compound & space group & method & volume [Å³/atom] \\
\hline
orthorhombic CuPt$_3$O$_6$ & Cmmm, No. 65 & r²SCAN+U & 11.2 \\